First-principles data

formula, symmetry, system, theory, remark, Seebeck coefficient at 600 K (doping 1e+18 per cm³) [μV/K], Seebeck coefficient at 600 K (doping 1e+19 per cm³) [μV/K], Seebeck coefficient at 600 K (doping 1e+20 per cm³) [μV/K], Seebeck coefficient at 600 K (doping 1e+21 per cm³) [μV/K]
Sr₂Ca₃Sb₄, P2₁/c, hole carriers, r2SCAN + SOC, "The undoped crystal's own electrons and holes change the coefficient by 10 μV/K or more up to 10¹⁸ per cm³ at 300 K, up to 10²⁰ at 600 K and up to 10²⁰ at 900 K, and the second set's often at heavier doping and lower temperature too. Those values, of which some even have their sign reversed, hang on the gap, and on giving electrons and holes the same relaxation time. r2SCAN usually makes a gap too narrow. HSE06 gives these bands a gap of 0.52 eV", -80, -2, 214, 95